[DFT-r2SCAN] Y2IrPd (P4/mmm): bare conduction-electron plasma energy E_p = 5.46 eV, minimum unscreened plasma energy over polarizations = 4.90 eV, lowest volume plasmon energy E_p = 10.96 eV, LSPR quality factor −ε′/ε″ (λ = 633 nm) = 0.59, absorptance averaged over the solar spectrum in the opaque limit = 40 %, daylight transmittance of a 10 nm film = 45 %
[DFT-r2SCAN] Sc2Ni3Ru (P63/mmc): hyperbolic bandwidth = 0.00 eV, mean ε2 over 800–2500 nm (interband only, no Drude term) = 50
[r2SCAN+D3(BJ)] ordered Al0.5Ga0.5Te (Cm), +3% biaxial strain in the (001) plane, other dimensions held (remark: doubtful): electron effective mass m* = 0.30 m_0
[r2SCAN+U+rVV10] TlMnCl3 (Pnma): d(log moment)/d(log volume) = 0.01, K = 30.3 GPa
[HSE06+D3] VTe2H (R3m), nanosheet, 3 layers: calculated min. direct gap = 1.885 eV, directional harmonic mean hole mass ⟨1/m_h*⟩⁻¹ = 0.325 m_0
[r2SCAN+U] CaNi2RuO6 (R3): single-crystal elastic constant C11 = 253 GPa, single-crystal elastic constant C12 = 134 GPa, single-crystal elastic constant C13 = 103 GPa, single-crystal elastic constant C33 = 205 GPa, single-crystal elastic constant C44 = 63.6 GPa, single-crystal elastic constant C14 = 7.4 GPa
[DFT-r2SCAN] YScCr2B8 (P2/m): average volume per atom = 9 Å^3/atom
[PET-MAD-S 1.6+D3(BJ) (machine-learned potential)] Sc2AlN3 (I4/mmm), at 1.5 GPa: lowest optical-branch frequency at the BZ center (negative for an imaginary mode) = 138.8 cm⁻¹
[DFT-r2SCAN] NiPt5 (Cmmm) (remark: without LO-TO splitting): top zone-centre optical mode = 204 cm⁻¹
[DFT-r2SCAN] Sc2Cu5Zn12 (R-3m): maximum ρλ over the transport axes = 17.1 ×10⁻¹⁶ Ω m²
[DFT-r2SCAN] AgAuO2 (P21/c): ΔE_hull = 0.0 meV per atom, cohesive energy per atom = 3.22 eV atom⁻¹, theoretical density = 9.67 g cm⁻³, heat of formation with spin-orbit effects included = -0.245 eV atom⁻¹
[DFT-r2SCAN] Cs2IrF6 (Fm-3m), +3% biaxial strain in the (111) plane: mean density of states in a window of roughly ±0.2 eV centred on E_F = 0.707 states/eV per atom, spin polarisation in the vicinity of the Fermi level = -99.87 %, largest local magnetic moment (spin contribution) = 0.727 μ_B, strain-induced change in total energy = -0.978 meV per atom, avg. in-plane stress (+ = tension) = 0.656 GPa
[DFT-r2SCAN] MgVNi2 (P4/mmm) (remark: With all its spins parallel, the crystal lies 6.4 meV per spin above this order in r2SCAN, which is far less than in the model. So its spins don't follow the model, and none of these values can be relied on): Néel temperature = 123 K, MFA critical temperature T_c = 205 K, Weiss constant θ = -149 K, spin wave (SW) bandwidth W_SW = 214 meV, maximum spin-wave velocity = 53 km/s, lowest spin-wave speed c_min = 26 km/s
[DFT-r2SCAN] Cu7Ge (Fm-3m): T_c (μ* = 0.10) = 0.00 K, T_c (μ* = 0.16) = 0.00 K
[DFT-r2SCAN] CuSeO4·H2O (P-1): single-crystal elastic constant C44 = 37.1 GPa, single-crystal elastic constant C55 = 23.3 GPa, single-crystal elastic constant C66 = 26.6 GPa, single-crystal elastic constant C14 = -8.9 GPa, single-crystal elastic constant C15 = 9.8 GPa, single-crystal elastic constant C16 = 5.8 GPa
[r2SCAN+rVV10] Rb4US5 (I4): ΔE_hull = 61 meV per atom, cohesive energy per atom = 3.91 eV atom⁻¹, theoretical density = 3.86 g cm⁻³, heat of formation with spin-orbit effects included = -1.457 eV atom⁻¹
[SevenNet-0 (machine-learned potential)] Cr3NiSi4 (R3): G_H = 34.31 GPa, Hill-averaged Young's modulus = 96.07 GPa, c11 = 212.9 GPa, c12 = 149.7 GPa, c13 = 132.0 GPa, c33 = 191.8 GPa
[r2SCAN+rVV10] P-62m TaN(11-20) on Fm-3m PbSe(100): minimum atom–atom distance between film and substrate = 2.61 Å
[DFT-r2SCAN] CaF2-type NiSi2: energy of the highest-frequency phonon mode = 52 meV
[r2SCAN+U] GaVO3 (C2/c): largest atom-resolved magnetic moment = 1.54 μ_B, saturation magnetization = 0.00 T, min(E_non-FM) − E_FM = -22.5 meV per magnetic atom
[DFT-r2SCAN] chalcopyrite Ga0.5Al0.5As: specific heat capacity at constant volume c_V (T = 298 K) = 0.366 J/(g K)
[DFT-r2SCAN] Mg4Pd2In5 (P2/m): L* value = 93, redness (a*) = 0.00, CIE b* = 2, metric chroma C*_ab = 2
[DFT-PBEsol] Ca2HgCuP2 (P-6m2): c33 = 69.84 GPa, c44 = 25.20 GPa, ν (Hill average) = 0.318, polycrystalline longitudinal sound velocity = 4.285 km/s, S-wave velocity of the polycrystalline material = 2.213 km/s, elastic Debye temperature θ_D = 270.7 K
[r2SCAN with spin–orbit coupling] scotlandite (PbSO3), free holes: Seebeck coefficient at 600 K and a carrier concentration of 1e+18 cm⁻³ = 687 μV/K, Seebeck coefficient at 600 K and a carrier concentration of 1e+19 cm⁻³ = 489 μV/K, Seebeck coefficient at 600 K and a carrier concentration of 1e+20 cm⁻³ = 292 μV/K, Seebeck coefficient at 600 K and a carrier concentration of 1e+21 cm⁻³ = 113 μV/K
[DFT (LDA)] Ge4SeTe3 (Pm), -1.6% uniaxial strain along [100]: calculated band gap = 0.3 eV
[DFT-r2SCAN] CaLa5 (P4/mmm): average volume per atom = 39 Å^3/atom
[r2SCAN+U, for its lowest face] CsNaV2Si4O12 (C2/m): surface energy γ = 0.27 J m-2, surface ionization energy = 1.53 eV
[DFT-HSE06] RaYbCuS3 (Cmcm): calculated smallest direct band-gap energy E_g,dir = 1.54 eV
[AM05] NbRuNiCu (Pmmm): average Fermi velocity = 3.789 10⁵ m/s
[r2SCAN+rVV10] TlMgPO4·6H2O (Pmn21): electric field gradient V_zz at P = -0.73 ×10²¹ V/m², P-site field-gradient asymmetry parameter = 0.82
[DFT-r2SCAN] ZnBeAlPN4(210) slab (Pna21): surface ionization energy = 5.2 eV
[r2SCAN+rVV10] RbCeMgTe3 (Cmcm): average Bader charge of Rb = 0.81 e, average Bader charge of Ce = 1.71 e, average Bader charge of Mg = 1.59 e, average Bader charge of Te = -1.37 e